r2SCAN+U predicts that triclinic NaTiSi₂O₆ in P1̄ has a separation of the two highest valence bands in the VBM spin channel of 0.00 eV.